Simulation summary

BiRuAsO in P4/nmm
functional: r2SCAN
reflectance (450 nm): 44 %
reflectance (550 nm): 48 %
reflectance (633 nm): 48 %
reflectance (650 nm): 47 %

PtRh$_{4}$Sc$_{5}$ in P4/mmm
functional: r2SCAN
reflectance (450 nm): 28 %
reflectance (550 nm): 46 %
reflectance (633 nm): 58 %
reflectance (650 nm): 60 %